Compound & Symmetry & Functional & Cell volume V (hexagonal axes, Z = 3) [Å³] & Volume per atom [Å³] \\
\hline
rhombohedral Al$_{4}$NiPtRu$_{2}$ & R$\bar{3}$m, No. 166 & r²SCAN & 312.9 & 13.04 \\